When BaPt2As in I-42d (uniaxial strain ∥ [110]: -2%) is calculated with HSE06, the volume is 28 Å³/atom.